{"compound": "Zr2Co2Ir2ZnIn", "space_group": "P-4m2", "method": "r2SCAN", "volume of the unit cell (8 atoms) [Å³]": 126.2, "volume per atom [Å³]": 15.78}
{"compound": "Y2Pd3CuAl4", "space_group": "P-4m2", "method": "r2SCAN", "cell volume (10 atoms) [Å³]": 181.8}
{"compound": "MoSe3", "space_group": "Imma", "method": "PBEsol", "unit cell volume (Z = 4) [Å³]": 354.0}
{"compound": "K3ScH6", "space_group": "C2/m", "method": "HSE06", "unit cell volume (Z = 2) [Å³]": 363.9}